DFT results

r2SCAN meta-GGA gives LaBiScO2 (Cmcm) a number of electrons in occupied 6p states per Bi atom of 3.7, a normalized first moment of the occupied Bi 6p projected density of states about EF of -1.91 eV, a number of electrons in occupied 3d states per Sc atom of 1.3, a normalized first moment of the occupied Sc 3d projected density of states about EF of -4.68 eV, a number of electrons in occupied 2p states per O atom of 4.8 and a normalized first moment of the occupied O 2p projected density of states about EF of -4.99 eV. r2SCAN meta-GGA gives CaMg3Rh4 (P4/mmm) a number of electrons in occupied 4d states per Rh atom of 8.9 and a normalized first moment of the occupied Rh 4d projected density of states about EF of -1.68 eV. r2SCAN+U gives Ba2PuTcO6 (Fm-3m) a number of electrons in occupied 4d states per Tc atom of 4.7, a technetium 4d band centre (filled states only, valence band top at zero) of -3.50 eV, a number of electrons in occupied 2p states per O atom of 4.9 and an oxygen 2p band centre (filled states only, valence band top at zero) of -3.62 eV. r2SCAN+rVV10 gives C9H20ClO3PV (P-1) a number of electrons in occupied 3p states per P atom of 1.8, a phosphorus 3p band centre (filled states only, valence band top at zero) of -6.14 eV, a number of electrons in occupied 2p states per O atom of 4.7, an oxygen 2p band centre (filled states only, valence band top at zero) of -4.35 eV, a number of electrons in occupied 3p states per Cl atom of 5.6 and a chlorine 3p band centre (filled states only, valence band top at zero) of -2.61 eV. r2SCAN meta-GGA gives Ti3CoPt2 (P4/mmm) a number of electrons in occupied 3d states per Ti atom of 2.9, a normalized first moment of the occupied Ti 3d projected density of states about EF of -2.34 eV, a number of electrons in occupied 3d states per Co atom of 7.8, a normalized first moment of the occupied Co 3d projected density of states about EF of -2.79 eV, a number of electrons in occupied 5d states per Pt atom of 8.9 and a normalized first moment of the occupied Pt 5d projected density of states about EF of -4.33 eV. r2SCAN meta-GGA predicts that CsK2InO3 (C2/m) has a number of electrons in occupied 5p states per In atom of 0.9, an indium 5p band centre (filled states only, valence band top at zero) of -1.68 eV, a number of electrons in occupied 2p states per O atom of 5.2 and an oxygen 2p band centre (filled states only, valence band top at zero) of -0.76 eV. r2SCAN meta-GGA predicts that YAuGa4 (Cmcm) has a number of electrons in occupied 4p states per Ga atom of 2.1 and a normalized first moment of the occupied Ga 4p projected density of states about EF of -4.04 eV. r2SCAN meta-GGA predicts that Sr2Pd4AlGe3 (P-4m2) has a number of electrons in occupied 4p states per Ge atom of 3.1 and a normalized first moment of the occupied Ge 4p projected density of states about EF of -2.98 eV. r2SCAN+rVV10 predicts that Tl3Y2BiSe6 (C2/m) has a number of electrons in occupied 6s states per Tl atom of 1.9, a thallium 6s band centre (filled states only, valence band top at zero) of -4.90 eV, a number of electrons in occupied 6p states per Tl atom of 0.9, a number of electrons in occupied 4d states per Y atom of 1.8, a number of electrons in occupied 6s states per Bi atom of 2.0 and a bismuth 6s band centre (filled states only, valence band top at zero) of -10.70 eV. r2SCAN meta-GGA gives Ag6Au5Sb (C2/m) a number of electrons in occupied 5p states per Sb atom of 3.6 and a normalized first moment of the occupied Sb 5p projected density of states about EF of -4.22 eV. r2SCAN meta-GGA gives CoIrSn4 (P4/mmm) a number of electrons in occupied 5p states per Sn atom of 2.6 and a normalized first moment of the occupied Sn 5p projected density of states about EF of -3.78 eV. r2SCAN meta-GGA predicts that Sr3LaMg8 (R3m) has a number of electrons in occupied 5d states per La atom of 3.0, a normalized first moment of the occupied La 5d projected density of states about EF of -1.00 eV, a number of electrons in occupied 4f states per La atom of 0.1 and a normalized first moment of the occupied La 4f projected density of states about EF of -0.53 eV. r2SCAN+rVV10 gives C8H24N2O4S (P42/nmc) a number of electrons in occupied 2p states per C atom of 3.1, a carbon 2p band centre (filled states only, valence band top at zero) of -5.35 eV, a number of electrons in occupied 1s states per H atom of 0.6, a hydrogen 1s band centre (filled states only, valence band top at zero) of -5.50 eV, a number of electrons in occupied 2p states per O atom of 4.9 and an oxygen 2p band centre (filled states only, valence band top at zero) of -2.21 eV. r2SCAN meta-GGA predicts that LaRhF7 (P21/c) has a number of electrons in occupied 2p states per F atom of 5.5 and a fluorine 2p band centre (filled states only, valence band top at zero) of -3.44 eV. r2SCAN meta-GGA predicts that NbPd6Cu (P4/mmm) has a number of electrons in occupied 4d states per Nb atom of 3.9, a normalized first moment of the occupied Nb 4d projected density of states about EF of -3.22 eV, a number of electrons in occupied 4d states per Pd atom of 9.3, a normalized first moment of the occupied Pd 4d projected density of states about EF of -2.93 eV, a number of electrons in occupied 3d states per Cu atom of 9.8 and a normalized first moment of the occupied Cu 3d projected density of states about EF of -1.94 eV. r2SCAN+rVV10 predicts that Ag8TeBr6 (R-3) has a number of electrons in occupied 4d states per Ag atom of 9.9, a silver 4d band centre (filled states only, valence band top at zero) of -3.27 eV, a number of electrons in occupied 5s states per Te atom of 1.8, a tellurium 5s band centre (filled states only, valence band top at zero) of -11.18 eV, a number of electrons in occupied 5p states per Te atom of 4.8 and a tellurium 5p band centre (filled states only, valence band top at zero) of -2.53 eV. r2SCAN meta-GGA predicts that Pt2CuAg (R3m) has a number of electrons in occupied 5d states per Pt atom of 9.1, a normalized first moment of the occupied Pt 5d projected density of states about EF of -3.15 eV, a number of electrons in occupied 3d states per Cu atom of 9.8, a normalized first moment of the occupied Cu 3d projected density of states about EF of -2.22 eV, a number of electrons in occupied 4d states per Ag atom of 9.9 and a normalized first moment of the occupied Ag 4d projected density of states about EF of -4.62 eV. r2SCAN meta-GGA predicts that ScMn6P4 (P-6m2) has a number of electrons in occupied 3d states per Sc atom of 2.0, a normalized first moment of the occupied Sc 3d projected density of states about EF of -2.90 eV, a number of electrons in occupied 3d states per Mn atom of 5.9, a normalized first moment of the occupied Mn 3d projected density of states about EF of -2.54 eV, a number of electrons in occupied 3p states per P atom of 3.9 and a normalized first moment of the occupied P 3p projected density of states about EF of -4.91 eV. r2SCAN meta-GGA predicts that BaGa2Al4 (Cmmm) has a number of electrons in occupied 5p states per Ba atom of 5.9, a normalized first moment of the occupied Ba 5p projected density of states about EF of -13.84 eV, a number of electrons in occupied 4s states per Ga atom of 1.2, a normalized first moment of the occupied Ga 4s projected density of states about EF of -6.21 eV, a number of electrons in occupied 4p states per Ga atom of 2.5 and a normalized first moment of the occupied Ga 4p projected density of states about EF of -3.06 eV. r2SCAN meta-GGA gives Pd6InAl (P4/mmm) a number of electrons in occupied 3p states per Al atom of 1.9 and a normalized first moment of the occupied Al 3p projected density of states about EF of -3.89 eV. r2SCAN+rVV10 predicts that Ba2Sn3Sb6 (Pnma) has a number of electrons in occupied 5p states per Ba atom of 6.0, a barium 5p band centre (filled states only, valence band top at zero) of -13.93 eV, a number of electrons in occupied 5s states per Sn atom of 1.6, a tin 5s band centre (filled states only, valence band top at zero) of -7.11 eV, a number of electrons in occupied 5p states per Sn atom of 2.4 and a tin 5p band centre (filled states only, valence band top at zero) of -3.31 eV. r2SCAN meta-GGA predicts that 4H-Cu has a number of electrons in occupied 3d states per Cu atom of 9.8 and a normalized first moment of the occupied Cu 3d projected density of states about EF of -3.02 eV. r2SCAN+U predicts that Fe7Ti5O18 (P1) has a number of electrons in occupied 3d states per Fe atom of 6.0, an iron 3d band centre (filled states only, valence band top at zero) of -4.48 eV, a number of electrons in occupied 3d states per Ti atom of 1.9, a titanium 3d band centre (filled states only, valence band top at zero) of -4.86 eV, a number of electrons in occupied 2p states per O atom of 5.1 and an oxygen 2p band centre (filled states only, valence band top at zero) of -4.31 eV. r2SCAN+rVV10 gives C14H8F6N2 (P21/c) a number of electrons in occupied 2p states per C atom of 2.6, a carbon 2p band centre (filled states only, valence band top at zero) of -5.08 eV, a number of electrons in occupied 1s states per H atom of 0.7, a hydrogen 1s band centre (filled states only, valence band top at zero) of -5.66 eV, a number of electrons in occupied 2p states per N atom of 3.1 and a nitrogen 2p band centre (filled states only, valence band top at zero) of -4.09 eV.